Computed values

crystal  space group  system  functional  remark  result
TiSi$_2$O$_6$  C2/c  Al incorporated on the Si sublattice  HSE06  further charges may be stable  (0/-) acceptor level above the valence band 0.82 eV; (0/-) acceptor level below the conduction band 4.40 eV
beryllium polyphosphate  P2$_1$/c  -  r²SCAN  -  occupation n_3p per P atom 1.1; centre of gravity of the occupied P 3p states with respect to the top of the valence band -5.67 eV; occupation n_2p per O atom 5.0; centre of gravity of the occupied O 2p states with respect to the top of the valence band -2.86 eV